Calculated properties

beta-aluminum titanate, Se_Al, 1 out of 12 by r2SCAN meta-GGA -> net spin magnetization integrated over the cell 1 μ_B, largest on-site spin moment 0.350 μ_B
K2TiFeO6 (space group P4mm), Nb substituting for Ti, 1 in 4 by HISS -> net spin magnetization integrated over the cell 11 μ_B, largest on-site spin moment 2.904 μ_B
Ta2VO6 (space group P42/mnm), P substituting for O (site 2 of 2), 1 in 24 by DFT (PBEsol) (remark: not the ground state) -> net spin magnetization integrated over the cell 11 μ_B, largest on-site spin moment 1.903 μ_B
Ca2Ru3O8 (space group P1), F substituting for O (site 7 of 8), 1 in 16 by r2SCAN meta-GGA -> net spin magnetization integrated over the cell 7 μ_B, largest on-site spin moment 1.308 μ_B
L12 Pd3Sn, Re_Pd, 1 out of 24 by MS-PBEl (remark: doubtful: the moment doesn't fit the electron count, so bands are partly filled on this k-mesh) -> net spin magnetization integrated over the cell 2.693 μ_B, largest on-site spin moment 1.423 μ_B
zinc sulfide (space group No. 156), Ru_Zn (site 5 of 8), 1 out of 24 by r2SCAN meta-GGA -> net spin magnetization integrated over the cell 2 μ_B, largest on-site spin moment 1.317 μ_B
FeRh2Pt (space group P4/mmm), neutral Rh vacancy, 32-atom cell by r2SCAN meta-GGA (remark: doubtful) -> net spin magnetization integrated over the cell 34.19 μ_B
Cs4Fe2O5 (cesium iron oxide) (space group No. 15), Zn_Fe, 1 out of 8 by r2SCAN+rVV10 (remark: not the ground state) -> net spin magnetization integrated over the cell 34 μ_B, largest on-site spin moment 3.729 μ_B
TlBr2I (space group No. 194), S_I, 1 out of 8 by SCAN+rVV10 -> net spin magnetization integrated over the cell 1 μ_B, largest on-site spin moment 0.456 μ_B
MgAl2GeN4 (space group I-42m), neutral Al vacancy, 40-atom cell by MGGAC -> net spin magnetization integrated over the cell 2.994 μ_B, largest on-site spin moment 0.481 μ_B
ordered Rb0.8K0.2I (space group No. 71), V_I^{0} (site 3 of 3), periodic cell with 30 atoms by DFT (PBEsol) -> net spin magnetization integrated over the cell 0.951 μ_B, largest on-site spin moment 0.025 μ_B
double perovskite Bi2MnNiO6 (space group No. 14), Sb_Bi, 1 out of 8 by r2SCAN meta-GGA -> net spin magnetization integrated over the cell 20 μ_B, largest on-site spin moment 2.737 μ_B
Ba2Ta2O7 (barium tantalum oxide) (space group No. 63), V_Ba^{0} (12-fold site), periodic cell with 44 atoms by r2SCAN meta-GGA -> net spin magnetization integrated over the cell 2 μ_B, largest on-site spin moment 0.161 μ_B
Cd2HgZnS4 (cadmium mercury zinc sulfide) (space group No. 82), V_Hg^{0}, periodic cell with 32 atoms by r2SCAN+D4 (remark: doubtful: the moment doesn't fit the electron count, so bands are partly filled on this k-mesh) -> net spin magnetization integrated over the cell 1.072 μ_B, largest on-site spin moment 0.167 μ_B
Sc2In3AlN6 (space group Cm), neutral N interstitial, 24-atom cell by MS2 -> net spin magnetization integrated over the cell 1 μ_B, largest on-site spin moment 0.265 μ_B
NaYCoWO6 (space group No. 4), Y_Na^{0}, periodic cell with 40 atoms by r2SCAN+rVV10 -> net spin magnetization integrated over the cell 10 μ_B, largest on-site spin moment 2.470 μ_B
Na2CdTiO4 (sodium cadmium titanium oxide) (space group No. 82), Pb_Na (site 2 of 2), doped with 25% lead by MS2 -> net spin magnetization integrated over the cell 0.946 μ_B, largest on-site spin moment 0.177 μ_B
BaWN3 (space group P1), C substituting for N (site 5 of 6), 1 in 18 by r2SCAN+rVV10 -> net spin magnetization integrated over the cell 1 μ_B, largest on-site spin moment 0.167 μ_B
CaF2 (space group Pnma), Er substituting for Ca, 1 in 8 by DFT (PBEsol) -> net spin magnetization integrated over the cell 2.031 μ_B, largest on-site spin moment 2.077 μ_B
Ca3Mn6S2I16 (space group P1), far pair by rVV10 -> net spin magnetization integrated over the cell 28 μ_B, largest on-site spin moment 4.502 μ_B, energy of the pair relative to the two isolated defects -0.139 eV
MgBrAt (space group No. 12), Na_Mg, 1 out of 12 by rVV10 (remark: doubtful) -> net spin magnetization integrated over the cell 0.383 μ_B, largest on-site spin moment 0.039 μ_B
Mg2CuTeO6 (space group No. 1), V_O^{0} (site 5 of 6), periodic cell with 30 atoms by r2SCAN-L -> net spin magnetization integrated over the cell 3 μ_B, largest on-site spin moment 0.651 μ_B
manganese aluminum (space group No. 221), Ti_Mn, 1 out of 16 by HSE06 hybrid DFT (remark: doubtful) -> net spin magnetization integrated over the cell 57.48 μ_B
CdAl2SnO6 (cadmium aluminum tin oxide) (space group No. 146), Tl_Cd, 1 out of 7 by r2SCAN+D3(BJ)-ATM (remark: doubtful: the moment doesn't fit the electron count, so bands are partly filled on this k-mesh) -> net spin magnetization integrated over the cell 0.750 μ_B, largest on-site spin moment 0.185 μ_B
KInTe2 (potassium indium telluride) (space group No. 140), Te_In^{0}, periodic cell with 32 atoms by r2SCAN+rVV10 -> net spin magnetization integrated over the cell 1 μ_B, largest on-site spin moment 0.318 μ_B
Al2AsSb (space group P3m1), neutral Sb vacancy (site 1 of 2), 32-atom cell by r2SCAN meta-GGA (remark: doubtful) -> net spin magnetization integrated over the cell 0.964 μ_B
Mg-Cr-Ga compound Mg14CrGa (space group No. 187), Ga_i^{0}, periodic cell with 32 atoms by r2SCAN meta-GGA (remark: doubtful) -> net spin magnetization integrated over the cell 8.521 μ_B
In6Se5S (space group No. 156), Cl_S, 1 out of 4 by DFT-LDA (remark: doubtful) -> net spin magnetization integrated over the cell 0.433 μ_B, largest on-site spin moment 0.038 μ_B
Rb2NbSeCl5 (space group No. 107), Mo_Nb, 1 out of 4 by r2SCAN meta-GGA -> net spin magnetization integrated over the cell 0.999 μ_B, largest on-site spin moment 1.068 μ_B
K3DyV2O8 (potassium dysprosium vanadium oxide) (space group No. 164), P_O (2-fold site), doped with 12.5% phosphorus by DFT (PBEsol) (remark: not the ground state) -> net spin magnetization integrated over the cell 6 μ_B, largest on-site spin moment 4.918 μ_B
zinc-blende lithium chloride, Cd_Li, 1 out of 27 by DFT (PBEsol) -> net spin magnetization integrated over the cell 1 μ_B, largest on-site spin moment 0.333 μ_B
Na2FeBr4 (sodium iron bromide) (space group No. 65), Se_Br (4-fold site), 1 out of 16 by r2SCAN+rVV10 -> net spin magnetization integrated over the cell 17 μ_B, largest on-site spin moment 3.721 μ_B